PET-OMAD-S (machine-learned potential) run on LaAgPt2In2 (Cccm) finished: volume = 21 Å^3/atom
DFT-r2SCAN run on Mg₄RhIrGe₂ (P-6m2) finished: shear elastic modulus = 60.6 GPa, E-modulus = 152 GPa, Poisson coefficient = 0.26, crystallographic density D_x = 6.45 g/cm^3, bulk modulus B = 97.3 GPa, universal elastic anisotropy (A_U) = 0.28
DFT-r2SCAN run on Pb₃HfTi₂O₉ (Pm) finished: theoretical smallest direct gap = 2.569 eV
DFT-r2SCAN run on alabandite (manganese sulfide) finished: ratio of bulk to shear moduli (K/G) = 1.76, longitudinal sound velocity = 5.94 km s⁻¹, transverse speed of sound = 3.37 km s⁻¹, average sound velocity = 3.75 km s⁻¹, Debye temperature T_D = 432 K, κ_ph,min = 1.1 W m-1 K-1; vs experiment: Debye temperature 419 K (NaCl type, from elastic constants)
DFT-r2SCAN run on (211) TaTc surface (Pm-3m) finished: work function = 3.9 eV
DFT-r2SCAN run on ScZrAg₂ (P4mm) finished: first-neighbor distance r(Ag–Ag) = 2.88 angstrom, nearest-neighbour Sc–Ag distance = 2.91 angstrom, nearest-neighbour Zr–Ag distance = 2.94 angstrom
r2SCAN shifted to the HSE06 gap run on iron tetraphosphide (P2₁/c) finished: static index of refraction (electronic only) = 3.71, optical permittivity ε_opt = 13.8, refractive index at 589 nm = 4.35, optical birefringence (λ → ∞) = 0.144, optical anisotropy Δn (589 nm) = 0.406, direct optical absorption onset E_onset at 1 μm⁻¹ = 1.87 eV
DFT-HSE06 run on BaZnF4 (Cmc21), (100) surface, ending in BaZnF4 over BaZnF4, from the bulk band edges finished: surface EA = 0.7 eV
DFT-r2SCAN run on TiRuSi (Pnma) finished: 3d-projected local density of states at the Fermi level per eV per titanium atom = 0.36, 4d-projected local density of states at the Fermi level per eV per ruthenium atom = 0.19, 3p-projected local density of states at the Fermi level per eV per silicon atom = 0.070
DFT-PBEsol run on (100) Mn₂Fe₅Al surface (I4/mmm), d_slab = 3.9 Å (remark: doubtful) finished: DOS near E_F (about ±0.2 eV) = 1.182 states/eV per atom, near-E_F spin polarization = 12.87 %, largest single-site spin moment (m_max) = 2.519 μ_B
r2SCAN with spin–orbit coupling run on CaMg2Sb2 (P-3m1) (remark: The undoped crystal's own electrons and holes change the coefficient by 10 μV/K or more up to 10¹⁸ per cm³ at 900 K, and the second set's often at heavier doping and lower temperature too. Those values hang on the gap, and on giving electrons and holes the same relaxation time. r2SCAN usually makes a gap too narrow. HSE06 gives these bands a gap of 1.14 eV) finished: intrinsic electron or hole concentration at 600 K = 2.5e+15 per cm³, intrinsic electron or hole concentration at 900 K = 1.3e+17 per cm³
DFT-r2SCAN run on Zn₂MoO₄(Se₀.₅Te₀.₅O₃) (P2₁), random alloy finished: average Se–O nearest-neighbor distance = 1.72 angstrom, average Te–O nearest-neighbor distance = 1.89 angstrom
DFT-HSE06 run on (001) Nd₃TaO₇ surface (C222₁), O termination above O and NdTa, from the bulk band edges (remark: 4f levels left out) finished: surface ionisation energy = 6.7 eV
DFT-PBEsol run on Y4Cu4O4SSe3 (P4mm) finished: crystallographic density D_x = 6.293 g/cm^3, ⟨d_NN⟩ = 2.309 angstrom, lattice constant a = 5.418 angstrom, lattice parameter c = 8.475 angstrom, mean Y-site bond distance (CN = 4) = 2.218 angstrom
optB88-vdW run on ordered In₀.₅Al₁.₅BN₃ (P3m1), at a pressure of 10 GPa finished: hole effective mass (harmonic mean over directions) = 0.987 m0
r2SCAN and r2SCAN+rVV10 run on WMo₂Se₄S₂ (P3m1) finished: ordinary index of refraction n_o (E ⊥ c) = 3.828, refractive index n_c (E ∥ c) = 2.331
r2SCAN+rVV10 run on SrPtTe (P6₃/mmc) finished: real dielectric function ε_1(633 nm) = 16, optical dielectric constant (imaginary part, 633 nm) = 16
DFT-r2SCAN run on Pd₃Al₂ (I4/mmm) finished: shear elastic modulus = 53.8 GPa, E-modulus = 146 GPa, Poisson coefficient = 0.36, crystallographic density D_x = 8.67 g/cm^3, bulk modulus B = 169 GPa, universal elastic anisotropy (A_U) = 2.6
r2SCAN+rVV10 run on Sr₆Yb₂As₂Te₅ (R-3m) finished: crystallographic density D_x = 5.32 g/cm^3, formation energy ΔE_cp relative to the most competing phases = 24 meV atom⁻¹, E_coh = 4.13 eV atom⁻¹
DFT-r2SCAN run on Rb₃PO₃S (R3c) finished: nearest-neighbour P–O distance = 1.54 angstrom, nearest-neighbour P–S distance = 2.12 angstrom, nearest-neighbour Rb–O distance = 2.85 angstrom
DFT-r2SCAN run on Ca₃Mg₂Cu₂As₄ (P-3m1) finished: dE_g/dP = -20.1 meV/GPa, theoretical band-gap deformation potential dE_g/d ln V = 1.23 eV, theoretical rate of change of the minimum vertical gap with the natural logarithm of volume = -4.84 eV, bulk modulus B = 61.2 GPa
r2SCAN+rVV10 with HSE06 band edges run on orthorhombic CsO (011)/hexagonal MoTe₂ (0001) interface finished: valence band offset of CsO with respect to MoTe₂ = 0.206 eV, conduction band offset of CsO with respect to MoTe₂ = 2.22 eV
r2SCAN+rVV10 run on Na2InNpSe4 (P2/m) finished: DOS at the Fermi level (SOC included) = 0.15 per eV per atom
DFT-r2SCAN run on NbMn2Pd9 (P4/mmm) finished: bulk modulus = 174 GPa
DFT-r2SCAN run on LiCe₂AgO₂Te₂ (P-4m2) finished: EFG V_zz (Te) = -12.3 ×10²¹ V/m², quadrupole asymmetry parameter for tellurium = 0.43
r2SCAN+rVV10 run on BaPtAs (P-6m2) finished: optical reflectivity R at 450 nm = 37 %, optical reflectivity R at 550 nm = 51 %, optical reflectivity R at 633 nm = 58 %, optical reflectivity R at 650 nm = 58 %
DFT-r2SCAN run on LaYRh (P2₁/c) finished: ΔE_f = -0.6 eV atom⁻¹
DFT-PBEsol run on ordered Ag₂Sn₀.₅Ge₀.₅S₃ (Cm), at a pressure of 8 GPa finished: volume = 19 Å^3/atom
r2SCAN+rVV10 run on CoAuAgIn (I-4m2), at a pressure of 6 GPa (remark: doubtful) finished: magnetization M = 0.0 μB/atom
DFT-r2SCAN run on Zn₄MnOS₄ (Cm), absolute temperature 600 K finished: κ_lat (a axis) = 5.2 W m-1 K-1, κ_L along b = 4.8 W m-1 K-1, LTC along the c-axis = 4.8 W m-1 K-1
r2SCAN+rVV10 run on Rb2HgIn2I6 (P-1) finished: In 5p orbital occupancy per atom = 1.7, I 5p orbital occupancy per atom = 5.4, occupied I 5p band centre relative to the VBM = -1.62 eV
r2SCAN+rVV10 run on Tl2CuS6 (C2/c) finished: EFG V_zz (Tl) = -4.23 ×10²¹ V/m², quadrupole asymmetry parameter for thallium = 0.97, EFG V_zz (Cu) = -4.15 ×10²¹ V/m², quadrupole asymmetry parameter for copper = 0.23, modulus of the copper nuclear quadrupole coupling e²Qq/h = 22.1 MHz, frequency of the uppermost Cu NQR line = 11.1 MHz